DFT results

Rb<sub>4</sub>Y<sub>3</sub>PuO<sub>8</sub> (R-3m) by r²SCAN -> magnitude of the Pu spin magnetic moment with spin-orbit coupling 4.19 Bohr magnetons, net spin magnetic moment including spin–orbit interaction 4.85 μB per formula unit
Ta<sub>2</sub>RuRh (C2/m) by r²SCAN -> reflectivity for light of wavelength 450 nm 56 %, reflectivity for light of wavelength 550 nm 57 %, reflectivity for light of wavelength 633 nm 57 %, reflectivity for light of wavelength 650 nm 58 %
Ti<sub>4</sub>Re<sub>3</sub>Ni (Im-3m) by r²SCAN -> shear elastic modulus 89 GPa, Young's modulus of elasticity 234 GPa
film of Sr<sub>2</sub>PdO<sub>3</sub> (001) [Immm] on lead titanate (210) [P4mm] by r²SCAN+rVV10 -> d<sub>min</sub> (film–substrate) 1.92 Å, interface dipole Δ -1.88 eV